First-principles data

With r2SCAN meta-GGA, we obtain for Ca2La2MgTi3O12 (space group P21/c) an electron DOS effective mass of 2.3 m_e, an effective DOS Nc (T = 300 K) of 8.9e+19 cm^-3, an energy distance from the lowest conduction band to the next of 0.02 eV, a hole eff. mass of 2.8 m_e, a m*_DOS,h of 6.5 m_e and an effective density of states in the valence band at 300 K of 4.1e+20 cm^-3.
With r2SCAN meta-GGA, we obtain for Y2Ni4AuGe3 (space group P-4m2) a bulk modulus B of 134 GPa.
With r2SCAN+rVV10, we obtain for amorphous 95.8HfO2·4.2Nb2O5 (remark: a learned potential made the glass) a volumetric mass density of 9.10 g/cm3.
Calculations on Sr2Pd3O8 (space group C2/m) (for T = 600 K) with r2SCAN meta-GGA yield a frequency at which the normalised accumulated lattice thermal conductivity for 100 nm crystallites reaches 50% of 79 cm-1 and a frequency at which the normalised accumulated lattice thermal conductivity for 100 nm crystallites reaches 90% of 233 cm-1.
With r2SCAN meta-GGA, we obtain for Co13Fe3 (space group Amm2) (remark: doubtful: it includes the strain energy of another functional's geometry) an enthalpy of formation of -0.02 eV atom⁻¹.
Calculations on amorphous Pb26Al17Bi12Te45 oxide with r2SCAN+rVV10 (remark: a learned potential made the glass; this method failed its lab check; its conductivities tend to be low) yield an Allen-Feldman thermal conductivity at 600 K of 0.460 W/m-K.
With r2SCAN meta-GGA, we obtain for Li4SnGeO6 (space group C2) a minimum Ge–O interatomic distance of 1.91 Å, a minimum Li–O interatomic distance of 2.03 Å and a minimum Sn–O interatomic distance of 2.06 Å.
With r2SCAN, from the optical spectrum, we obtain for Pd6Se (space group Pnma) a Drude plasma frequency of 2.57 eV.